1. monoclinic Cu2HgSnTe3S (space group Cm, monoclinic): r2SCAN+rVV10 energy above the hull (EAH) 35 meV/atom, cohesive energy Ec 3.08 eV atom⁻¹, DOS at the Fermi level 0.02 per eV per atom, γ_band 0.40 mJ/(mol K²), density ρ 6.53 g/cc, formation energy E_f calculated with spin–orbit coupling (SOC) -0.202 eV atom⁻¹
2. triclinic Mn-Sn compound MnSn3 (space group P-1, triclinic): r²SCAN energy above the hull (EAH) 127 meV/atom, cohesive energy Ec 3.15 eV atom⁻¹, DOS at the Fermi level 0.48 per eV per atom, γ_band 4.56 mJ/(mol K²), density ρ 7.05 g/cc, formation energy E_f calculated with spin–orbit coupling (SOC) 0.104 eV atom⁻¹